Calculated properties

According to DFT (r2SCAN), Ni$_2$Pt$_7$ (space group I4/mmm) has a total spin moment per formula unit of 4.60 μB. At the vdW-DF-cx level, CuMnO$_2$ (space group P$\bar{1}$) shows a total magnetic moment per formula unit of 0.00 Bohr magnetons. According to revPBE, Fe$_6$As$_2$P (space group P$\bar{6}$) (remark: another spin order may be lower) has a magnetic moment of 9.24 μB/formula unit. At the r2SCANh level, chalcopyrite AgAlSe2 (space group I-42d) shows a total spin moment of 0.00 μB per formula unit. According to r2SCAN+rVV10, SrYbHf$_2$O$_6$ (space group R3) has a magnetic moment of 0.00 μB/formula unit. According to r2SCAN+rVV10, AlCr$_2$Te$_4$ (space group Fd$\bar{3}$m) has a magnetic moment of 6.9 μB per formula unit. According to r2SCAN+rVV10, Rb2MnI4 (space group P21/m) has a net magnetic moment of 0.00 μB per formula unit. According to DFT (r2SCAN), CsSn$_2$Nb$_3$O$_{10}$ (space group Pmc2$_1$) has a net magnetic moment of 0.00 μB per formula unit. At the DFT (r2SCAN) level, RbBaNbO$_4$ (space group P2$_1$2$_1$2$_1$) shows a total spin moment of 0.00 μB per formula unit. According to LAK, Sr$_2$MnCoO$_6$ (space group P4/mmm) (remark: other calculations of this phase find no net moment) has a total moment μ$_{tot}$ of 6.30 μB per formula unit. According to DFT (r2SCAN), CuBeAlSiPN$_5$ (space group C222$_1$) has a magnetic moment of 0.00 μB/formula unit. According to DFT (r2SCAN), B$_2$O$_3$ (space group Cc) has a magnetic moment of 0.00 μB per formula unit.